Simulation summary

According to PBEsol, CSiSn2 (space group P-4m2) has a volume of the unit cell (4 atoms) of 84.35 Å³.

At the r2SCAN level, Fe3Ni12Pt (space group P4/mmm) shows a volume of the unit cell (Z = 1) of 177.6 Å³.

At the r²SCAN+D3(BJ) level, GeTeTl2 (space group I-42d) shows a volume of the unit cell (Z = 4) of 553.9 Å³.

According to PBEsol, trigonal BaSi2 (space group P-3m1) has a volume of the unit cell of 73.35 Å³ and a number of atoms in the cell of 3.

According to r2SCAN, hafnium diselenide (space group P42/nmc) has a volume of the unit cell of 142.6 Å³ and a number of atoms in the cell of 6.

At the GFN1-xTB (tight binding) level, O8SnTi3 (space group Immm) shows a volume of the unit cell (24 atoms) of 220.8 Å³.

According to PBEsol, Si2N2O (space group Cmc21) has a volume of the unit cell of 240.0 Å³, a number of formula units Z of 4 and a volume per atom of 12.00 Å³.

According to r²SCAN+rVV10, CsScSeTe (space group P21/m) has a volume of the unit cell (Z = 2) of 256.7 Å³.

According to PET-MAD-S 1.6 (machine-learned potential), BaI5La (space group C2/c) has a volume of the unit cell of 1134 Å³ and a number of formula units Z of 4.

At the MACE-MPA-0 (machine-learned potential) level, C2CsKPd (space group P3m1) shows a volume of the unit cell of 136.7 Å³, a number of atoms in the cell of 5 and a volume per atom of 27.34 Å³.

At the PET-OMat-S (machine-learned potential) level, InLaSe2 (space group Pm) shows a volume of the unit cell of 107.4 Å³ and a number of atoms in the cell of 4.

According to r2SCAN, ZnNb35O36 (space group Pmmm) has a volume of the unit cell (Z = 1) of 898.6 Å³.

According to MS-PBEl, AsC2Hf4S (space group P-6m2) has a volume of the unit cell of 121.6 Å³, a number of atoms in the cell of 8 and a volume per atom of 15.20 Å³.

At the r²SCANh level, potassium lead chloride (space group P21/c) (remark: it relaxed far from the starting structure) shows a volume of the unit cell (Z = 4) of 888.0 Å³.

At the PET-OMat-S (machine-learned potential) level, Fe2HfNi3 (space group Imm2) shows a volume of the unit cell of 153.4 Å³ and a number of formula units Z of 2.

According to r2SCAN, C3Hf8N4 (space group C2/m) has a volume of the unit cell (30 atoms) of 382.2 Å³ and a volume per atom of 12.74 Å³.